First-principles data

We ran r2SCAN+rVV10 on P21/c Pd7Se2(100) on P-31m Ta2N(0001) and found that its work of separation is 4.57 J m-2, its d_min (film–substrate) is 2.63 Å and its Φ(Pd7Se2) − Φ(Ta2N) is 0.114 eV.